DFT results

Mn3Fe5 (space group Pmm2) / DFT-r2SCAN / resistivity times mean free path along worst axis: 103 ×10⁻¹⁶ Ω m²
V2Cu3Sb4 (space group P63/mmc) / DFT-r2SCAN / resistivity times mean free path along worst axis: 42.3 ×10⁻¹⁶ Ω m²
Na2MnCrTe4 (space group P2/m) / r²SCAN+rVV10 / resistivity times mean free path along worst axis: 102 ×10⁻¹⁶ Ω m² / spin polarisation of current: 100 %
BaCaPdSi3 (space group Fmmm) / DFT-r2SCAN / resistivity times mean free path along worst axis: 66.0 ×10⁻¹⁶ Ω m²
Y2RuB6 (space group Pbam) / DFT-r2SCAN / resistivity times mean free path along worst axis: 117 ×10⁻¹⁶ Ω m²
PtIn3Ga3Ge2 (space group P-62m) / DFT-r2SCAN / resistivity times mean free path along worst axis: 13.9 ×10⁻¹⁶ Ω m²
TaRuP (space group Pnma) / DFT-r2SCAN / resistivity times mean free path along worst axis: 66.5 ×10⁻¹⁶ Ω m²
Ba2Pd4In3Bi (space group P-4m2) / DFT-r2SCAN / resistivity times mean free path along worst axis: 63.0 ×10⁻¹⁶ Ω m²
Ta2Co3 (space group Fdd2) / DFT-r2SCAN / resistivity times mean free path along worst axis: 19.0 ×10⁻¹⁶ Ω m²
SrPt2ZnGa (space group I-4m2) / DFT-r2SCAN / resistivity times mean free path along worst axis: 15.7 ×10⁻¹⁶ Ω m²
NbS2 (space group P-6m2) / r²SCAN+rVV10 / resistivity times mean free path along worst axis: 123 ×10⁻¹⁶ Ω m² / spin polarisation of current: 39 %
Sc3CoB7 (space group Cmcm) / DFT-r2SCAN / resistivity times mean free path along worst axis: 36.3 ×10⁻¹⁶ Ω m²